Simulation summary

r²SCAN predicts that the calcium tin sulfide CaSnS₂ (P2₁/c) has an average QTAIM charge of Ca of 1.55 e, an average QTAIM charge of Sn of 1.00 e and an average QTAIM charge of S of -1.28 e.
r²SCAN predicts that NiEuIO₆ (P312) has an average QTAIM charge of Eu of 2.15 e, an average QTAIM charge of Ni of 1.37 e, an average QTAIM charge of I of 3.63 e and an average QTAIM charge of O of -1.19 e.
r²SCAN+rVV10 predicts that ZnBaGeSe₄ (Ama2) has an average QTAIM charge of Ba of 1.50 e, an average QTAIM charge of Zn of 0.82 e, an average QTAIM charge of Ge of 1.04 e and an average QTAIM charge of Se of -0.84 e.
r²SCAN+rVV10 predicts that CsBiSn2Br8 (P-1) has an average QTAIM charge of Cs of 0.86 e, an average QTAIM charge of Bi of 1.53 e, an average QTAIM charge of Sn of 1.18 e and an average QTAIM charge of Br of -0.59 e.